Simulation summary

| Formula | Symmetry | Functional | CIELAB lightness L* | a* value | b* | C* (CIELAB color) |
|---|---|---|---|---|---|---|
| Pd₂NbTi | P4/mmm | r2SCAN | 80 | 5 | 8 | 9 |